First-principles data

In3ZnPTe4 (space group P1) by DFT-PBEsol => unit cell volume 278.4 Å³, number of formula units Z 1, volume per atom 30.94 Å³
In32O47Se (space group C2) by r2SCANh => unit cell volume 2054 Å³, number of formula units Z 2
Sn2In2CdMg3Sr2 (space group C2) by DFT (r2SCAN) => unit cell volume 555.5 Å³, number of atoms in the cell 20
NbTi3As5 (space group Cc) by r2SCAN+rVV10 => unit cell volume 676.1 Å³, number of formula units Z 4